Simulation summary

When ScAl in Pbam is calculated with r2SCAN, the cell volume V is 155.3 Å³ and the number of atoms in the cell is 8.

We ran r²SCAN+rVV10 on Cu1 Mn1 Sn1 Te3 in P2_1/m and found that its cell volume V is 319.2 Å³ and its number of atoms in the cell is 12.